Simulation summary

formula & space group & system & method & remark & result \\
\hline
Fe2AuCl6 & C2 & - & r2SCAN+U+rVV10 & - & volume magnetization μ$_{0M}$ 0.050 T \\
Mn$_3$Al$_4$ & C2/m, #12 & - & DFT-r2SCAN & - & worst-axis ρ$_{0λ}$ 33.4 ×10⁻¹⁶ Ω m² \\
Heusler ScPd2Al & Fm-3m & - & DFT-r2SCAN & - & ε$_2$ at 0.5 eV excluding the intraband (Drude) term 32; ε$_2$ at 0.75 eV excluding the intraband (Drude) term 22; ε$_2$ at 1 eV excluding the intraband (Drude) term 25; ε$_2$ at 1.25 eV excluding the intraband (Drude) term 33; ε$_2$ at 1.5 eV excluding the intraband (Drude) term 11; ε$_2$ at 2 eV excluding the intraband (Drude) term 5.0 \\
Mg2NiSbO6 & P21/m & - & r2SCAN+U & - & valence band effective density of states N$_v$ at 300 K 6.5e+19 cm⁻³; splitting between the top valence band and the next same-spin band 0.01 eV; magnitude of the VBM offset between spin channels 0.23 eV \\
2H-tungsten(IV) sulfide & - & pair made of a vacant W site and Mo at the W position & DFT-r2SCAN & Mo_W–v_W(-3) may not be converged; v_W(-3) may not be converged & E$_{bind}$ (isolated defects minus complex) for (Mo$_\text{W}$–Va$_\text{W}$)$^{-3}$ formed from Mo$_\text{W}^{0}$ + Va$_\text{W}^{-3}$ 0.03 eV \\
Mg$_2$Al$_4$Si$_5$O$_{18}$ & P1, #1 & - & DFT-r2SCAN & - & effective electron mass at 5° to the b* axis 0.52 m₀; effective mass of electrons in the plane perpendicular to that direction 0.51 m₀ \\
Cs2LiGaCl6 & P-3m1 & - & r2SCAN+rVV10 & - & E_above_hull 0.0 meV atom⁻¹; cohesive energy per atom 3.41 eV per atom; ρ$_{calc}$ 3.49 g/cm³ \\
GeAsSe(001) (Pnna) covered by TaB(010) (Cmcm) & - & - & r2SCAN+rVV10 with HSE06 band edges & this method failed a lab check: a barrier's change between two metals on one substrate & Φ$_{Bn}$ 1.22 eV; Φ$_{Bp}$ 1.05 eV \\
MgInMoF6 & P-31c & - & r2SCAN+U and HSE06 & - & centre of the most intense infrared absorption band 415 1/cm; highest infrared intensity among the vibrational modes 894 km/mol; total integrated IR intensity 2507 km/mol; ω$_{LO}$,max 539 1/cm \\
crystalline PtTa/amorphous ZrO$_2$ & - & - & DFT-r2SCAN & a learned potential made the glass & electrode work function (WF) after interface cleavage 4.587 eV; work of adhesion W$_{ad}$ for rigid separation 3.713 J/m^2 \\
Ca$_2$FeO$_4$ & I4/mmm, #139 & - & DFT-r2SCAN & - & width of the magnon spectrum 326 meV \\
In$_2$GaP$_2$Sb & I-4m2, #119 & - & PET-OMat-S (machine-learned potential) & without LO-TO splitting & maximum zone-center phonon frequency (no LO-TO splitting) 300 1/cm \\
TiVCo$_2$Bi$_2$ & P-4m2, #115 & - & DFT-r2SCAN & doubtful & ρ$_{calc}$ 9.812 g/cm³; mean nearest-neighbour distance 2.593 angstrom; unit-cell parameter a 4.232 angstrom; c-axis length 5.998 angstrom; ⟨d$_{NN}$⟩ (Bi site, 4-fold coordination) 2.593 angstrom \\
KZnCl3 & Cmc21 & - & rVV10 & - & lowest optical phonon frequency at Γ (imaginary shown as negative) 22.00 1/cm \\
Ba$_2$AgInO$_4$ & P4/mmm, #123 & - & r2SCAN shifted to the HSE06 gap & - & computed E$_{onset}$ − E$_g$ 1.13 eV; energy at which direct absorption first reaches 10 per micrometre 4.19 eV; direct contribution to the absorption coefficient at 589 nm 0.00 per μm; ideal solar cell efficiency η (thickness L = 0.5 μm, direct absorption) 0.8 % \\
barium hexafluoroiridate(IV) & R-3m, #166 & - & DFT-r2SCAN & - & computed band-gap energy 0.54 eV \\
La$_4$Y$_4$Sc & I4/mmm, #139 & - & DFT-r2SCAN & - & per-atom electron population of the occupied La(5d) states 2.5; lanthanum 5d band centre (filled states only, Fermi level at zero) -1.00 eV; per-atom electron population of the occupied La(4f) states 0.1; lanthanum 4f band centre (filled states only, Fermi level at zero) -0.59 eV; per-atom electron population of the occupied Y(4d) states 1.9; yttrium 4d band centre (filled states only, Fermi level at zero) -0.87 eV \\
HfZr$_2$Ir$_3$ & Immm, #71 & Ir-193 Moessbauer spectrometry & DFT-r2SCAN & - & mean IS (vs. metallic Ir) 1.56 mm/s \\
Be$_3$TeS$_2$ & Cmc2$_1$, #36 & - & r2SCAN+rVV10 & - & formation energy per atom -0.91 eV per atom \\
Ba3Ag3Au2 & Cmcm & - & DFT-r2SCAN & - & formation energy per atom -0.51 eV per atom \\
Cr3(PO4)2 & P-1 & - & r2SCAN+U & - & C$_{45}$ -7.6 GPa; C$_{46}$ 8.9 GPa; C$_{56}$ -17.0 GPa \\
TbAl$_2$Si$_2$ & P-3m1, #164 & - & DFT-r2SCAN & - & volume-specific absorption cross-section σ$_{abs}$/V of a small sphere in H₂O (400–700 nm) 12 μm²/μm³; volume-specific absorption cross-section σ$_{abs}$/V of a small sphere in H₂O (700–1350 nm) 6.9 μm²/μm³ \\
CaY2O4 & Pnma & - & DFT-r2SCAN & - & formation energy per atom -3.62 eV per atom \\
Zr$_2$BiSb & P6$_3$/mmc, #194 & - & r2SCAN+rVV10 & - & worst-axis ρ$_{0λ}$ 49.4 ×10⁻¹⁶ Ω m² \\
Y$_3$NbAl$_8$ & R3m, #160 & - & DFT-r2SCAN & - & unscreened Drude plasma energy 2.33 eV; unscreened plasma energy (minimum over polarisation directions) 1.91 eV; ħω of the lowest plasmon 15.22 eV; solar absorptivity of the opaque material 42 %; luminous transmittance of a 10 nm thick film 16 %; bandwidth of hyperbolic dispersion 0.00 eV \\
BaPdZn$_3$ & Cmcm, #63 & - & DFT-r2SCAN & - & atomic volume 21.0 Å3/atom \\
AgPd$_2$Rh$_3$Se$_8$ & R3m, #160 & - & DFT-r2SCAN & - & volume-specific absorption cross-section σ$_{abs}$/V of a small sphere in H₂O (400–700 nm) 15 μm²/μm³; volume-specific absorption cross-section σ$_{abs}$/V of a small sphere in H₂O (700–1350 nm) 5.4 μm²/μm³ \\
TlSrMnBr$_5$ & C2/c, #15 & - & r2SCAN + spin-orbit coupling & - & MAE/V 0.041 MJ/m³; magnetocrystalline anisotropy (MCA) 0.073 meV per magnetic atom \\
CsKAu2Cl8 & C2 & +1.5% shear strain between [010] and [001] & DFT-PBEsol & - & strain energy 0.129 meV atom⁻¹; shear stress τ 0.097 GPa \\
Ag3SbF12 & P-1 & - & DFT-r2SCAN & - & bulk-to-shear modulus ratio 2.06; v$_l$ 2.76 km/s; shear wave velocity 1.50 km/s; average acoustic velocity 1.67 km/s; T$_D$ 203 K; lower limit of lattice thermal conductivity 0.53 W/(m·K) \\
ZrAu$_2$Zn$_6$ & C2/m, #12 & - & DFT-r2SCAN & - & real relative permittivity (n² − k²) at 633 nm -3.6; imaginary relative permittivity (2nk) at 633 nm 30 \\
Sr2Pt4Sn3Sb & P-4m2 & - & DFT-r2SCAN & - & ρ$_{calc}$ 10.2 g/cm³ \\